compound  symmetry  theory  remark  magnetic moment per formula unit [μB]
triclinic Cs2K2Co3O5  P-1, triclinic  PBE+U  -  0.00
rhombohedral ErOF  -  r²SCAN+SOC  other calculations of this phase find no net moment  2.95
orthorhombic SrCu2O3  Cmmm, orthorhombic  r²SCAN+U  -  0.00
tetragonal Na2CdCoO4  I-4, tetragonal  r²SCAN+U  -  0.00
rhombohedral SrMo2N2  R-3m, rhombohedral  GGA-PBEsol  -  0.00
tetragonal Li2CdSiTe4  I-4, tetragonal  HSE06+D3  -  0.00
cubic TiCu3  Pm-3m, cubic  HSE03  -  2.55
cubic TiPtPb  F-43m, cubic  r²SCAN  -  0.00
monoclinic Pb3(BO3)2  C2/m, monoclinic  HSE06+D3  -  0.00
HfVS4  P2/m  LDA  -  1.00
tetragonal W2CoNi  P4/mmm, tetragonal  LDA  not the ground state  0.00
tetragonal Sr5O2(AsO4)2  P4212, tetragonal  HSE  -  0.00